DFT results

According to r²SCAN+rVV10, Co2GeTe5 in Pnma has a total magnetic moment per atom of 0.00 Bohr magnetons per atom.
At the LDA level, Nb₂V₂W in No. 166 shows a N(E) within ~0.2 eV of EF of 1.300 states/eV per atom.